Simulation summary

- hexagonal YHSe [P-6m2]: r²SCAN (remark: signs depend on the cell's orientation) second harmonic generation (SHG) coefficient d<sub>22</sub> -10.5 pm/V
- Si0.90625Ge0.09375/Si0.75Ge0.25 on Si(001): HSE06 + spin-orbit coupling CBM of Si<sub>0.75</sub>Ge<sub>0.25</sub> relative to Si<sub>0.90625</sub>Ge<sub>0.09375</sub> 0.053 eV, VBM of Si<sub>0.90625</sub>Ge<sub>0.09375</sub> relative to Si<sub>0.75</sub>Ge<sub>0.25</sub> -0.164 eV, calculated band gap E<sub>g</sub> of Si<sub>0.90625</sub>Ge<sub>0.09375</sub> 1.046 eV, calculated band gap E<sub>g</sub> of Si<sub>0.75</sub>Ge<sub>0.25</sub> 0.935 eV
- monoclinic Mn<sub>6</sub>P<sub>7</sub>O<sub>24</sub> [P2<sub>1</sub>/m]: HSE calculated band gap in one spin channel 7.08 eV
- rhombohedral SrBa<sub>2</sub>TeO<sub>6</sub> [R-3], electrons in the conduction band: r2SCAN + spin-orbit coupling peak thermoelectric power factor per relaxation time at room temperature 5.5 ×10¹⁰ W/(m K² s), peak thermoelectric power factor per relaxation time at 600 K 16 ×10¹⁰ W/(m K² s), peak thermoelectric power factor per relaxation time at 900 K 27 ×10¹⁰ W/(m K² s)
- LiSn2As2 [R-3m]: r2SCAN+rVV10 ΔH<sub>f</sub> -0.31 eV per atom
- tetragonal Cs<sub>4</sub>O<sub>5</sub>At [I4], substitutional N impurity at the O site (N<sub>O</sub>) (site 2 of 2), 1/15 substitution: r²SCAN energy of substitution 4.44 eV
- Bi3O4Cl [P4/mmm]: r2SCAN+D4 (remark: without LO-TO splitting) maximum zone-center phonon frequency (no LO-TO splitting) 515 cm^-1
- CaIrPtSi2 [P4/nmm]: SevenNet-0 (machine-learned potential) ΔH<sub>f</sub> -0.97 eV per atom
- tetragonal PtPd<sub>2</sub>W [P4mm]: r²SCAN unscreened Drude plasma energy 6.56 eV, minimum principal-axis bare plasma energy ħω_p,min 5.17 eV, plasmonic quality factor −ε<sub>1</sub>/ε<sub>2</sub> at 633 nm 0.21, absorptance averaged over the solar spectrum in the opaque limit 31 %, fraction of daylight transmitted by a 10-nm-thick film 15 %, energy width ΔE of the hyperbolic window 0.00 eV
- PbAs2O4 [P21/c]: r²SCAN calculated band gap 3.31 eV
- tetragonal YCaS<sub>2</sub> [P4/mmm]: r²SCAN ρλ figure of merit for basal-plane transport 16.79 10⁻¹⁶ Ω m², ρλ along the c-axis 18.80 10⁻¹⁶ Ω m²
- monoclinic CoCaSrN<sub>2</sub> [C2/m]: r²SCAN (remark: without scattering by spins) κ<sub>L</sub> along a at room temperature (BTE, r2SCAN) 4.43 W/(m K), κ<sub>L</sub> along b at room temperature (r2SCAN, phonon BTE) 4.46 W/(m K), κ<sub>L</sub> along c at room temperature (r2SCAN-BTE) 4.10 W/(m K), average lattice thermal conductivity κ<sub>L</sub> at room temperature without isotope scattering (Boltzmann transport equation, r2SCAN) 4.55 W/(m K), highest principal lattice thermal conductivity (LTC) at room temperature from an r2SCAN phonon BTE calculation 5.17 W/(m K)
- rhombohedral In<sub>2</sub>Mg<sub>3</sub>Se<sub>6</sub> [R3]: r2SCAN+rVV10 and r2SCAN frequency of the strongest IR mode 201 cm^-1, absolute infrared intensity of the most intense band 426 km/mol, sum of infrared (IR) band intensities 2557 km/mol, highest polar LO phonon frequency 341 cm^-1
- BiTaO4 [Pnna]: r²SCAN (remark: without LO-TO splitting) maximum zone-center phonon frequency (no LO-TO splitting) 902 cm^-1
- tetragonal In<sub>4</sub>NiIr [P4/mmm], using the IrNiSn<sub>4</sub> cell parameters: HSE calculated band gap 0.00 eV
- triclinic CoPb<sub>2</sub>PoO<sub>6</sub> [P-1]: r2SCAN+U shifted to the HSE06 gap refractive index n (λ → ∞) 2.69, ion-clamped dielectric constant 7.25, refractive index at a wavelength of 589 nm 3.27, Δn(λ → ∞) 0.119, birefringence (λ = 589 nm) 0.165, direct optical absorption onset E<sub>onset</sub> at 1 μm⁻¹ 1.46 eV
- monoclinic Ga<sub>4</sub>Ca(110) surface [C2/m], terminated by Ca over Ga: r²SCAN work function 2.62 eV
- monoclinic Co<sub>3</sub>FeSr<sub>4</sub>N<sub>8</sub> [Cm]: r²SCAN mean bond length at the Fe site for 4-fold coordination 1.768 Å, mean bond length at the Co site for 4-fold coordination 1.803 Å
- orthorhombic GaInTe<sub>3</sub> [Cmc2<sub>1</sub>]: HSE06+D3(BJ) lowest zone-centre optic mode frequency (negative when imaginary) 28.38 cm^-1
- trigonal Al<sub>3</sub>Cu<sub>2</sub> [P-3m1]: PET-OMat-S (machine-learned potential) lowest zone-centre optic mode frequency (negative when imaginary) 117.4 cm^-1
- trigonal ZnMg<sub>2</sub>As<sub>2</sub> [P3m1]: r²SCAN density of states effective mass for electrons 0.83 m_0, N<sub>c</sub> at room temperature 1.9e+19 cm⁻³, CB1–CB2 separation 1.12 eV, m<sub>h</sub> 0.45 m_0, hole density-of-states effective mass 0.74 m_0, effective density of states for holes at room temperature 1.6e+19 cm⁻³
- triclinic C<sub>4</sub>H<sub>15</sub>N<sub>9</sub>O<sub>12</sub> [P-1]: r2SCAN+rVV10 energy above hull (E<sub>hull</sub>) 583 meV atom⁻¹, cohesive energy per atom 3.88 eV per atom, mass density 1.87 g cm⁻³
- monoclinic BiLu<sub>2</sub>AsO<sub>8</sub> [C2], +2.4% biaxial (001) strain at constant perpendicular cell length: r²SCAN lowest zone-centre optic mode frequency (negative when imaginary) 59.98 cm^-1, ε<sub>∞</sub> (isotropic average) 4.660, orientationally averaged refractive index in the long-wavelength limit 2.159
- orthorhombic PrHSe<sub>2</sub>O<sub>6</sub> [Pca2<sub>1</sub>]: r2SCAN+rVV10 (remark: 4f levels left out) energy above hull (E<sub>hull</sub>) 0.0 meV atom⁻¹, mass density 4.77 g cm⁻³
- monoclinic OsPr<sub>2</sub>NaO<sub>6</sub> [P2<sub>1</sub>/c]: r²SCAN modulus of rigidity (G) 58.6 GPa, Young modulus 152 GPa, Poisson's ratio 0.29, mass density 7.42 g cm⁻³, incompressibility K 123 GPa, universal anisotropy factor A<sub>U</sub> 0.22
- orthorhombic AuK<sub>3</sub>Ge<sub>4</sub> [Pmmn]: HSE06 + spin-orbit coupling relaxation-time-normalized electrical conductivity of the undoped crystal parallel to the a axis at 600 K 0.00014 ×10¹⁸ per Ω m s, relaxation-time-normalized electrical conductivity of the undoped crystal parallel to the a axis at 900 K 0.0084 ×10¹⁸ per Ω m s, b-axis electrical conductivity per relaxation time σ/τ of the undoped material at 600 K 5.2e-05 ×10¹⁸ per Ω m s, b-axis electrical conductivity per relaxation time σ/τ of the undoped material at 900 K 0.0034 ×10¹⁸ per Ω m s, undoped conductivity σ along lattice vector c divided by scattering time τ at 600 K 0.00047 ×10¹⁸ per Ω m s, undoped conductivity σ along lattice vector c divided by scattering time τ at 900 K 0.034 ×10¹⁸ per Ω m s
- triclinic C<sub>12</sub>H<sub>12</sub>I<sub>3</sub>N<sub>2</sub>Sb [P-1]: r2SCAN+rVV10 shifted to the HSE06 gap refractive index at 589 nm for light polarized at 43° to b 2.02, 589 nm refractive index for polarization 12° off the c-axis 2.15, index of refraction at 43° to the a-axis for a wavelength of 589 nm 2.32
- ilmenite-type silver antimonate, electrons in the conduction band: r2SCAN + spin-orbit coupling (remark: The undoped crystal's own electrons and holes change the coefficient by 10 μV/K or more up to 10¹⁸ per cm³ at 600 K and up to 10¹⁹ at 900 K, and the second set's often at heavier doping and lower temperature too. Those values hang on the gap, and on giving electrons and holes the same relaxation time. r2SCAN usually makes a gap too narrow. HSE06 gives these bands a gap of 1.79 eV) Seebeck coefficient α for a doping density of 1e+18/cm³ at room temperature -320 μV K⁻¹, Seebeck coefficient α for a doping density of 1e+19/cm³ at room temperature -141 μV K⁻¹, Seebeck coefficient α for a doping density of 1e+20/cm³ at room temperature -38 μV K⁻¹
- Cd4Zn3Te7 [R3m]: PET-OMat-S (machine-learned potential) (remark: without LO-TO splitting) maximum zone-center phonon frequency (no LO-TO splitting) 179 cm^-1
- tetragonal BiSc<sub>2</sub>Y<sub>2</sub>Sb [I4mm]: r2SCAN+rVV10 μ_0M_s 0.21 T, DOS spin polarization at E<sub>F</sub> -2 %
- gallium(III) arsenide, H–Sn defect pair (H<sub>i</sub>–Sn<sub>Ga</sub>): HSE (remark: shallow levels aren't counted) highest thermodynamically stable charge state 2 e, minimum stable defect charge q 0 e
- triclinic CaMn<sub>2</sub>P<sub>4</sub>O<sub>14</sub> [P1]: r2SCAN+U modulus of rigidity (G) 38.0 GPa, Young modulus 95.1 GPa, Poisson's ratio 0.25, mass density 3.25 g cm⁻³, incompressibility K 47.2 GPa, universal anisotropy factor A<sub>U</sub> 2.8